Calculated properties

| Crystal | Symmetry | Case | Theory | Remark | Result |
|---|---|---|---|---|---|
| VPdB | Cmcm, #63 | - | r²SCAN | - | ρλ product along the least favorable axis 26.6 ×10⁻¹⁶ Ω m² |
| Mg2SnZnO4 | Pmm2 | Cu substituting for Zn, 1 in 4 | LDA | doubtful | total magnetization of the cell 0.437 μ_B; max. atomic spin moment ms 0.196 μ_B |
| C11H8Cl2N2OZn | C2/c, #15 | - | HSE06 | - | calculated band gap Eg 4.2 eV |
| Sr3Sc4O9 | R3 | - | SevenNet-0+D3(BJ) (machine-learned potential) | without LO-TO splitting | highest Γ-point phonon frequency 708 cm-1 |
| CsKPdCl4 | Pmmm | +1.5% biaxial strain in the (001) plane | BEEF-vdW | - | strain energy 0.842 meV atom⁻¹; mean biaxial stress (tension positive) 0.357 GPa |
| ordered Mg0.5Zn0.5O | P-4m2, #115 | under 1.5 GPa | GGA-PBEsol | - | minimum optical phonon frequency ω_min at the Γ point (imaginary modes negative) 180.3 cm-1; orientation-averaged phonon thermal conductivity at 300 K 41.71 W/m·K; κL (⊥ c, 300 K) 45.80 W/m·K; c-axis κ_lat at 300 K 33.54 W/m·K; Tr(κL)/3 at 300 K with zero isotopic mass variance 45.59 W/m·K |
| Nb5TcGe4 | P4/m, #83 | - | r²SCAN | - | B0 189 GPa |
| ScVF6 | Fm-3m, #225 | - | r²SCAN+U | - | max. atomic moment 1.54 μ_B; saturation magnetisation μ_0M_s 0.00 T; energy gain of the FM state over the most stable alternative spin configuration -1 meV per magnetic atom |